DFT results

## Y3LiSiSe6S [P21]
r2SCAN, of the electrons alone, at long wavelengths results
optical anisotropy Δn: 0.041
refractive index (RI): 2.720

## ordered Sc0.5Ga0.5N [Pmc21]
r2SCAN, of the electrons alone, at long wavelengths results
optical anisotropy Δn: 0.037
refractive index (RI): 2.437

## MgNaBO3 [C2/m]
r2SCAN, of the electrons alone, at long wavelengths results
optical anisotropy Δn: 0.094
refractive index (RI): 1.509

## 4H-PbI2
r2SCAN, of the electrons alone, at long wavelengths results
optical anisotropy Δn: 0.310
refractive index (RI): 2.366
measured: PbI2 (P-3m1): refractive index = 2.7

## WO3 [P4/nmm]
r2SCAN, of the electrons alone results
optical anisotropy Δn: 0.503
refractive index (RI): 2.423
measured: WO3 (P21/c): size of the birefringence = 0.42 (single crystal, 298 K, maximum birefringence, modified Chaulnes method), refractive index = 2.5 (single crystal, 298 K, mean of principal indices, modified Chaulnes method)

## CuCaP [P63/mmc]
HSE06, of the electrons alone, at long wavelengths results
optical anisotropy Δn: 0.301
refractive index (RI): 3.150

## BeBrCl [Cmmm]
r2SCAN, of the electrons alone, at long wavelengths results
optical anisotropy Δn: 0.067
refractive index (RI): 1.703

## TlK2Cl3 [P4/mmm]
r2SCAN, of the electrons alone, at long wavelengths results
optical anisotropy Δn: 0.074
refractive index (RI): 1.797